Simulation summary

formula, symmetry, method, result
Ca6Sn5Si7O30, P-1, r2SCANh, volume of the unit cell (Z = 1) 564.5 Å³
ZrIrGa2, No. 63, SevenNet-l3i5 (machine-learned potential), volume of the unit cell 272.9 Å³; number of atoms in the cell 16; volume per atom 17.05 Å³
ZrTa2S7, No. 11, r2SCAN+rVV10, volume of the unit cell 412.0 Å³; number of formula units Z 2; volume per atom 20.60 Å³
CsCl-type ZnAg, -, GGA-PBEsol, volume of the unit cell (2 atoms) 30.23 Å³